First-principles data

- Al5CoPt [Cm]: MACE-MPA-0 (machine-learned potential) unit cell volume 202.8 Å³, number of formula units Z 2, volume per atom 14.49 Å³
- CuIO6Sr [P312]: DFT-r2SCAN unit cell volume 123.2 Å³, number of formula units Z 1